- scheelite-type calcium molybdate, Mo on the Ca site: HSE06 zero-phonon line energy E<sub>ZPL</sub> for capture of a hole by the defect with charge +1 2.62 eV, Franck–Condon relaxation energy on hole trapping by the +1 charge state 1.08 eV, average phonon energy for hole capture in charge state +1 73 meV, classical barrier for nonradiative hole capture in charge state +1 0.55 eV, E<sub>em</sub> (radiative h⁺ capture, initial charge +1) 1.54 eV, emission FWHM at room temperature for hole capture in charge state +1 0.70 eV
- SrSnO<sub>3</sub> (strontium stannate) in Cmcm, No. 63, Al on the Sn site: r2SCAN with HSE06 band edges (remark: further charges may be stable) zero-phonon energy for electron capture at a centre of charge 0 2.43 eV, Franck–Condon shift for electron capture at charge 0 1.15 eV, mean energy of the phonons coupled to electron capture by a center of charge 0 51 meV, Huang–Rhys factor S (lower bound, electron capture, q = 0) 22.6, classical barrier for nonradiative electron capture in the 0 charge state 0.35 eV, emission maximum assuming radiative electron capture by a center of charge 0 1.27 eV
- α-aluminum fluoride, O on the F site: DD-RSH-CAM zero-phonon line energy E<sub>ZPL</sub> for capture of a hole by the defect with charge -1 9.00 eV, Franck–Condon relaxation energy on hole trapping by the -1 charge state 2.09 eV, average phonon energy for hole capture in charge state -1 84 meV, HR factor S, lower limit (h⁺ capture, charge state -1) 24.8, classical barrier for nonradiative hole capture in charge state -1 5.73 eV, E<sub>em</sub> (radiative h⁺ capture, initial charge -1) 6.91 eV
- CsCdAsSe<sub>3</sub> in P2<sub>1</sub>/c, No. 14, Cs vacancy: r2SCAN+rVV10 with HSE06 band edges (remark: further charges may be stable) zero-phonon energy for electron capture at a centre of charge 0 2.28 eV, Franck–Condon shift for electron capture at charge 0 0.36 eV, mean energy of the phonons coupled to electron capture by a center of charge 0 19 meV, Huang–Rhys factor S (lower bound, electron capture, q = 0) 18.3, classical barrier for nonradiative electron capture in the 0 charge state 2.58 eV, emission maximum assuming radiative electron capture by a center of charge 0 1.92 eV
- CuAu-ordered InGaP2 in P-4m2, Cr on Ga's site: HSE06 zero-phonon energy for electron capture at a centre of charge 0 1.04 eV, Franck–Condon shift for electron capture at charge 0 0.22 eV, mean energy of the phonons coupled to electron capture by a center of charge 0 33 meV, Huang–Rhys factor S (lower bound, electron capture, q = 0) 6.5, classical barrier for nonradiative electron capture in the 0 charge state 0.79 eV, emission maximum assuming radiative electron capture by a center of charge 0 0.83 eV
- BaHfF<sub>6</sub> (barium hexafluorohafnate) in Cmme, No. 67, F vacancy, site 16o at 0.19 0.13 0.75: r2SCAN with HSE06 band edges (remark: further charges may be stable) zero-phonon line energy E<sub>ZPL</sub> for capture of a hole by the defect with charge 0 8.13 eV, Franck–Condon relaxation energy on hole trapping by the 0 charge state 2.72 eV, E<sub>em</sub> (radiative h⁺ capture, initial charge 0) 5.41 eV, emission FWHM at room temperature for hole capture in charge state 0 0.93 eV
- Nb<sub>2</sub>MoO<sub>8</sub> in P1, No. 1, interstitial O: r2SCAN with HSE06 band edges zero-phonon line energy E<sub>ZPL</sub> for capture of a hole by the defect with charge -2 1.65 eV, Franck–Condon relaxation energy on hole trapping by the -2 charge state 0.90 eV, classical barrier for nonradiative hole capture in charge state -2 0.16 eV, E<sub>em</sub> (radiative h⁺ capture, initial charge -2) 0.75 eV
- alpha-strontium aluminate, O vacancy, site 2a at 0.34 0.5 0.33: r2SCAN with HSE06 band edges (remark: further charges may be stable) zero-phonon energy for electron capture at a centre of charge +1 3.01 eV, Franck–Condon shift for electron capture at charge +1 1.41 eV, mean energy of the phonons coupled to electron capture by a center of charge +1 57 meV, Huang–Rhys factor S (lower bound, electron capture, q = +1) 24.6, classical barrier for nonradiative electron capture in the +1 charge state 0.45 eV, emission maximum assuming radiative electron capture by a center of charge +1 1.60 eV